{"compound": "Cs2H2FI3", "space_group": "#42", "method": "optB88-vdW", "volume per atom [Å3/atom]": 35.3}
{"compound": "Pd8ZnSe2", "space_group": "Cm", "method": "r2SCAN", "Zn-site V_zz [×10²¹ V/m²]": 4.16, "Zn-site field-gradient asymmetry parameter": 0.31, "absolute value of eQV_zz/h at the zinc nucleus [MHz]": 12.3, "frequency of the uppermost Zn NQR line [MHz]": 3.62, "Se-site V_zz [×10²¹ V/m²]": 3.04, "Se-site field-gradient asymmetry parameter": 0.77}